{"formula": "tetragonal LaMg2Pt2", "sg": "I4/mmm, tetragonal", "xc": "r²SCAN", "Mg–Pt nearest-neighbor distance [Å]": 2.70, "La–Pt nearest-neighbor distance [Å]": 3.22}
{"formula": "monoclinic RbTlGeSe2S", "sg": "C2/m, monoclinic", "xc": "r2SCAN+rVV10", "Ge–S nearest-neighbor distance [Å]": 2.29, "Ge–Se nearest-neighbor distance [Å]": 2.30, "Tl–Se nearest-neighbor distance [Å]": 3.05, "Rb–Se nearest-neighbor distance [Å]": 3.46}
{"formula": "trigonal KSrPuCl6", "sg": "P-31c, trigonal", "xc": "r2SCAN+rVV10", "Pu–Cl nearest-neighbor distance [Å]": 2.73, "Sr–Cl nearest-neighbor distance [Å]": 2.88, "K–Cl nearest-neighbor distance [Å]": 3.11}
{"formula": "CrVTe4", "sg": "C2/m", "xc": "r2SCAN+rVV10", "Cr–Te nearest-neighbor distance [Å]": 2.70, "V–Te nearest-neighbor distance [Å]": 2.70}
{"formula": "monoclinic La3NiSn3", "sg": "C2/m, monoclinic", "xc": "r²SCAN", "Ni–Sn nearest-neighbor distance [Å]": 2.63, "closest Sn–Sn contact distance [Å]": 2.99, "La–Sn nearest-neighbor distance [Å]": 3.26}
{"formula": "tetragonal V2WMn3", "sg": "P4/mmm, tetragonal", "xc": "r²SCAN", "V–Mn nearest-neighbor distance [Å]": 2.55, "W–Mn nearest-neighbor distance [Å]": 2.64}
{"formula": "Ba2Mg4Ge3Si", "sg": "P-4m2", "xc": "r²SCAN", "Mg–Ge nearest-neighbor distance [Å]": 2.69, "Mg–Si nearest-neighbor distance [Å]": 2.75, "Ba–Mg nearest-neighbor distance [Å]": 3.54}
{"formula": "C13H13AgN4O4S", "sg": "P-1", "xc": "r2SCAN+rVV10", "C–S nearest-neighbor distance [Å]": 1.77, "Ag–N nearest-neighbor distance [Å]": 2.26}
{"formula": "tetragonal Sr2CaMg2", "sg": "P4/mbm, tetragonal", "xc": "r²SCAN", "closest Mg–Mg contact distance [Å]": 3.14, "Ca–Mg nearest-neighbor distance [Å]": 3.59, "Sr–Mg nearest-neighbor distance [Å]": 3.61}
{"formula": "orthorhombic TlMnRhSe3", "sg": "Cmcm, orthorhombic", "xc": "r²SCAN", "Mn–Se nearest-neighbor distance [Å]": 2.44, "Rh–Se nearest-neighbor distance [Å]": 2.57, "Tl–Se nearest-neighbor distance [Å]": 3.35}
{"formula": "rhombohedral Li2Ba2UO6", "sg": "R-3m, rhombohedral", "xc": "r²SCAN", "Li–O nearest-neighbor distance [Å]": 1.81, "U–O nearest-neighbor distance [Å]": 2.08, "Ba–O nearest-neighbor distance [Å]": 2.85}
{"formula": "LaCo2Ga2", "sg": "I4/mmm", "xc": "r²SCAN", "Co–Ga nearest-neighbor distance [Å]": 2.39, "La–Co nearest-neighbor distance [Å]": 3.26}